monoclinic PtHg2I6 (P21/c) by r²SCAN+rVV10 => mass per unit volume 6.77 g cm⁻³, E_hull (compound itself excluded from the hull) 27 meV/atom, atomisation energy per atom 2.06 eV atom⁻¹
half-Heusler BiNiZr by DFT-r2SCAN => intraband plasma energy at the r2SCAN level 4.25 eV, line resistivity at 8 nm linewidth and 300 K (square cross-section, r2SCAN) 61.5 μΩ·cm, ρ_ph(77 K) from Ziman's formula with r2SCAN 10.26 μΩ·cm, phonon-limited temperature coefficient of resistivity α (r2SCAN, 300 K) 0.35 % per K, Drude transport lifetime τ_tr at T = 300 K 5.2 fs, maximum-to-minimum directional resistivity ratio from the r²SCAN functional 1
rhombohedral AlGaN2 (R-3m) by DFT-r2SCAN (remark: doubtful) => hole eff. mass (directional harmonic avg.) 0.851 m_0
cubic ZnBa (Pm-3m) by DFT-PBEsol (remark: doubtful) => orientation-averaged linear thermal expansion coefficient α_L(300 K) 19.59 ppm/°C